First-principles data

When a lithium substitutional on zinc (Li_Zn) in GaInO6Zn3 (R3m) (position 3a, x/a = 0, y/b = 0, z/c = 0.12) is calculated with HSE, the (+/0) thermodynamic transition level above the valence band edge is 0.40 eV, the (+/0) thermodynamic transition level below the conduction band edge is 2.39 eV, the (0/-) thermodynamic transition level above the valence band edge is 0.43 eV and the (0/-) thermodynamic transition level below the conduction band edge is 2.37 eV. When Ag2S2Se2SnSr (C2) is calculated with r2SCAN+rVV10, the bulk modulus K is 42 GPa.